Ba2ZnSi2O7 (space group C2/c), Si on Zn's site by HSE06 (remark: further charges may be stable) → transition level (0/+2) above E_v 4.67 eV, transition level (0/+2) below E_c 1.24 eV
Dy₂O₃(110) [Ia3̄] deposited on SrS(100) [Fm3̄m] by r2SCAN+rVV10 → interface separation energy 0.817 J m⁻², shortest interatomic distance across the interface 2.50 Å, interface dipole potential step ΔV -0.315 eV
YVRh₂Bi₂ (space group Pmn2₁, orthorhombic) by r²SCAN → electron DOS effective mass 3.5 m₀, conduction band effective density of states N_c at room temperature 1.7e+20 per cm³, energy separation between the two lowest conduction bands 0.00 eV, effective mass of holes 1.0 m₀, m_dh* 1.5 m₀, hole effective density of states (Nv) at room temperature 4.8e+19 per cm³
barium hexafluoropalladate (BaPdF₆) (space group R3̄m, rhombohedral) by r²SCAN → average volume per atom 14.5 Å3/atom